| Crystal | Symmetry | Functional | Result |
|---|---|---|---|
| rhombohedral LaCoRh2Ga4 | R-3m, No. 166 | DFT (r2SCAN) | closest Co–Ga contact distance 2.47 Å; closest Rh–Ga contact distance 2.54 Å; closest La–Ga contact distance 3.13 Å |
| triclinic ReH6Cl12 | P-1, No. 2 | r²SCAN+rVV10 | closest H–Cl contact distance 1.30 Å; closest Re–Cl contact distance 2.28 Å |
| hexagonal AuVSe2 | P63/mmc, No. 194 | DFT (r2SCAN) | closest Au–Se contact distance 2.43 Å; closest V–Se contact distance 2.52 Å |
| rhombohedral Tl2HgPaI6 | R3, No. 146 | r²SCAN+rVV10 | closest Pa–I contact distance 3.02 Å; closest Tl–I contact distance 3.42 Å; closest Tl–Hg contact distance 3.46 Å |
| triclinic Sr4ZrN4 | P-1, No. 2 | DFT (r2SCAN) | closest Zr–N contact distance 2.09 Å; closest Sr–N contact distance 2.56 Å |
| tetragonal Mg2Pt9Cu | P4/mmm, No. 123 | DFT (r2SCAN) | closest Pt–Cu contact distance 2.73 Å; first-neighbor distance r(Pt–Pt) 2.73 Å; closest Mg–Pt contact distance 2.76 Å |
| trigonal Cs2LiGaF6 | P-3m1, No. 164 | DFT (r2SCAN) | closest Ga–F contact distance 1.90 Å; closest Li–F contact distance 2.02 Å; closest Cs–F contact distance 3.14 Å |
| cubic Y4PdAl12 | Im-3m, No. 229 | DFT (r2SCAN) | closest Pd–Al contact distance 2.52 Å; first-neighbor distance r(Al–Al) 2.80 Å; closest Y–Al contact distance 3.05 Å |
| monoclinic Mg7Pd2Ga2 | C2/m, No. 12 | DFT (r2SCAN) | closest Mg–Pd contact distance 2.68 Å; closest Pd–Ga contact distance 2.73 Å |
| PdAg12Au3 | P4/mmm | DFT (r2SCAN) | first-neighbor distance r(Ag–Ag) 2.86 Å; closest Pd–Ag contact distance 2.86 Å; closest Ag–Au contact distance 2.90 Å |
| cubic MgZn7 | Fm-3m, No. 225 | DFT (r2SCAN) | closest Mg–Zn contact distance 2.77 Å; first-neighbor distance r(Zn–Zn) 2.77 Å |
| AcCoPH | P4/nmm | DFT (r2SCAN) | closest Co–P contact distance 2.25 Å; closest Ac–H contact distance 2.56 Å |
| cubic Sc2IrAg | Fm-3m, No. 225 | DFT (r2SCAN) | closest Sc–Ag contact distance 2.86 Å; closest Sc–Ir contact distance 2.86 Å |
| hexagonal Pt2NbGa | P63/mmc, No. 194 | DFT (r2SCAN) | closest Pt–Ga contact distance 2.56 Å; closest Pt–Nb contact distance 2.80 Å |
| Ca2Ir5InSi2 | P4/mbm | DFT (r2SCAN) | closest Ir–Si contact distance 2.38 Å; closest Ca–Si contact distance 2.81 Å; closest Ir–In contact distance 2.82 Å |
| monoclinic K3Sr2PaS6 | C2/m, No. 12 | r²SCAN+rVV10 | closest Pa–S contact distance 2.67 Å; closest Sr–S contact distance 2.98 Å; closest K–S contact distance 3.13 Å |
| orthorhombic Y2CoCuAl4 | Amm2, No. 38 | DFT (r2SCAN) | closest Co–Al contact distance 2.45 Å; closest Cu–Al contact distance 2.49 Å; closest Y–Co contact distance 2.82 Å; closest Y–Cu contact distance 2.88 Å |
| monoclinic NaBaBO3 | C2/m, No. 12 | DFT (r2SCAN) | closest B–O contact distance 1.38 Å; closest Na–O contact distance 2.36 Å; closest Ba–O contact distance 2.76 Å |
| rhombohedral Ba4Pt2I | R-3m, No. 166 | r²SCAN+rVV10 | closest Ba–Pt contact distance 3.12 Å; closest Ba–I contact distance 3.66 Å |
| La2Mg17 | R-3m | DFT (r2SCAN) | first-neighbor distance r(Mg–Mg) 2.96 Å; closest La–Mg contact distance 3.57 Å |
| YZn13 | Fm-3c | DFT (r2SCAN) | first-neighbor distance r(Zn–Zn) 2.49 Å; closest Y–Zn contact distance 3.47 Å |
| orthorhombic Sr3GaP3 | Pnma, No. 62 | r²SCAN+rVV10 | closest Ga–P contact distance 2.41 Å; closest Sr–P contact distance 2.96 Å |
| monoclinic Ag2Cr2AsS6 | C2/m, No. 12 | DFT (r2SCAN) | closest Cr–S contact distance 2.37 Å; closest Ag–S contact distance 2.38 Å; closest As–S contact distance 2.45 Å |
| orthorhombic Sr2YGaTe5 | Cmc21, No. 36 | r²SCAN+rVV10 | closest Ga–Te contact distance 2.57 Å; closest Y–Te contact distance 3.00 Å; closest Sr–Te contact distance 3.30 Å |